DFT results

| formula | theory | remark | phonon heat capacity Cv(100 K) in the harmonic approximation [kJ/(kg K)] | phonon heat capacity Cv(150 K) in the harmonic approximation [kJ/(kg K)] | phonon heat capacity Cv(200 K) in the harmonic approximation [kJ/(kg K)] | phonon heat capacity Cv(250 K) in the harmonic approximation [kJ/(kg K)] | phonon heat capacity Cv(300 K) in the harmonic approximation [kJ/(kg K)] | phonon heat capacity Cv(400 K) in the harmonic approximation [kJ/(kg K)] |
|---|---|---|---|---|---|---|---|---|
| Ge29S64Te7 glass | r2SCAN+rVV10 | a learned potential made the glass | 0.257 | 0.336 | 0.386 | 0.418 | 0.438 | 0.460 |